Simulation summary

[MACE-MPA-0 (machine-learned potential)] HfZrO₄ (P2₁, No. 4): volume of the conventional unit cell (12 atoms) = 144.4 Å³
[SevenNet-0 (machine-learned potential)] Sr2Ca2Sb2Se (I4/mmm): volume of the unit cell (Z = 2) = 489.3 Å³
[SevenNet-0 (machine-learned potential)] Ca₂LaIr (Pnma, No. 62): cell volume V = 498.2 Å³, number of atoms in the cell = 16
[HSE06] Magnéli phase V₄O₇: cell volume (Z = 2) = 221.3 Å³
[PBE0] BaBPO₅ (P3₂21, No. 154): unit cell volume = 309.1 Å³, number of formula units Z = 3
[HSE06] Sr3Nb2O7 (I4/mmm): unit-cell volume = 332.4 Å³, number of formula units Z = 2
[PBEsol] Nb₂RhGa (Pmmm, No. 47): volume of the unit cell = 62.17 Å³, number of atoms in the cell = 4
[r2SCAN] La₄Cu₃Sb₈ (I-42m, No. 121): volume of the conventional unit cell = 795.9 Å³, number of formula units Z = 2